Formula  Symmetry  Theory  Result
SrSc2Se4  No. 227  r2SCAN  total magnetic moment per atom 0.0 μB/atom
Na2Sr2Tl  No. 139  r2SCAN  V_zz at the Na nucleus -0.10 ×10²¹ V/m²; sodium electric field gradient (EFG) asymmetry parameter 0.00; Na quadrupolar coupling constant C_Q (absolute value) 0.259 MHz; highest NQR transition frequency for Na 0.129 MHz; V_zz at the Sr nucleus 1.55 ×10²¹ V/m²; strontium electric field gradient (EFG) asymmetry parameter 0.00